Calculated properties

Compound  Symmetry  Theory  Result
Pt₉TaSc₂  #123  DFT-r2SCAN  volume of the conventional unit cell 188.5 Å³; number of atoms in the cell 12; volume per atom 15.71 Å³
CaFeSn(PO4)3  R3c  r2SCAN+U  volume of the conventional unit cell (hexagonal axes) 1422 Å³; number of formula units Z 6; volume per atom 13.17 Å³
HfTa2Mo2Re  P4/mmm  DFT-PBE  volume of the conventional unit cell 102.8 Å³; number of atoms in the cell 6; volume per atom 17.13 Å³
WNi2Rh  I-4m2  DFT-r2SCAN  volume of the conventional unit cell (8 atoms) 100.0 Å³; volume per atom 12.50 Å³
Y4SnTe4  C2/m  DFT-r2SCAN  volume of the conventional unit cell (18 atoms) 597.1 Å³
Sr₃TeS₂  #194  DFT-r2SCAN  volume of the conventional unit cell 369.5 Å³; number of atoms in the cell 12
TaV₄C₅  #139  DFT-PBEsol  volume of the conventional unit cell 185.5 Å³; number of formula units Z 2; volume per atom 9.276 Å³
Th₂COSe  #186  r2SCAN+rVV10  volume of the conventional unit cell (Z = 2) 206.8 Å³
LaIn₅Sr₄  #123  MACE-MPA-0 (machine-learned potential)  volume of the conventional unit cell (10 atoms) 334.4 Å³
Li2Ag2ScTe4  P-3m1  optB86b-vdW  volume of the conventional unit cell 222.7 Å³; number of formula units Z 1
L12 Pt₃V  -  DFT-r2SCAN  volume of the conventional unit cell (4 atoms) 59.23 Å³
CaLa2Ga3  P4/mmm  DFT-HSE06  volume of the conventional unit cell (6 atoms) 157.1 Å³